r²SCAN run on Ti4Ag3 [I4/mmm] finished: volume = 17.1 A^3/atom
PET-OMAD-S (machine-learned potential) run on Ca2Ag2Al [Immm] finished: volume = 23.2 A^3/atom
r2SCAN+rVV10 run on BaTbAgS3 [C2/m] finished: volume = 24.5 A^3/atom
HSE run on L12 CrNi3 [Pm-3m] (remark: doubtful) finished: volume = 11.5 A^3/atom
PET-MAD-S 1.6 (machine-learned potential) run on cubic BaMoO3, biaxially strained by +3.6% in the (001) plane finished: volume = 13.8 A^3/atom
PET-OMAD-S (machine-learned potential) run on LiAlSiS4 [I-4] finished: volume = 20.9 A^3/atom
SevenNet-l3i5 (machine-learned potential) run on Nb4VCo5 [P4/mmm] finished: volume = 13.9 A^3/atom
r²SCAN run on Co2Ga5 [P63/mmc] finished: volume = 13.7 A^3/atom